Calculated properties

Compound, Symmetry, Theory, Result
monoclinic AuInBi, C2/m, r2SCAN meta-GGA, volume of the conventional unit cell (12 atoms) 317.6 Å³; volume per atom 26.47 Å³
TlTa(BO3)2, R-3, DFT (PBEsol), "unit cell volume (hexagonal axes, Z = 3) 392.7 Å³; volume per atom 13.09 Å³"
tetragonal TiPtCuAu, I-4m2, DFT (PBEsol), cell volume V 116.5 Å³; number of formula units Z 2
Y2ScAg3S6, P31m, r2SCAN meta-GGA, conventional cell volume (Z = 1) 270.1 Å³
orthorhombic LaNiAg, Cmcm, r2SCAN meta-GGA, unit cell volume 255.0 Å³; number of formula units Z 4
hcp Ir, P63/mmc, DFT (PBE), unit cell volume (2 atoms) 28.98 Å³; volume per atom 14.49 Å³
tetragonal RuIr, P4/mmm, r2SCAN meta-GGA, volume of the unit cell (Z = 1) 27.82 Å³
tetragonal Ca2PtGaN, P4/mmm, vdW-DF3-opt1, volume of the unit cell (5 atoms) 93.51 Å³
Ta2SnVS8, Pmm2, rVV10, unit cell volume (Z = 1) 249.3 Å³
tetragonal MnFeNi6, P4/mmm, MEAM (force field), volume of the conventional unit cell (8 atoms) 90.18 Å³
cubic Rb2MnI6, Fm-3m, r²SCAN+rVV10, unit cell volume 1388 Å³; number of formula units Z 4; volume per atom 38.56 Å³
ZrIrBi, F-43m, r²SCAN+rVV10, unit cell volume (Z = 4) 264.8 Å³
cubic Pd6BBi2, Fm-3m, rev-vdW-DF2, unit-cell volume 597.1 Å³; number of formula units Z 4
monoclinic Hf3SnO2, C2/m, DFT (PBEsol), unit cell volume (Z = 4) 372.9 Å³
monoclinic Sr2Pd4BiSb, C2/c, r2SCAN meta-GGA, volume of the conventional unit cell 773.9 Å³; number of atoms in the cell 32
Al3PSb2, I-4m2, DFT (PBE), unit cell volume (Z = 2) 321.5 Å³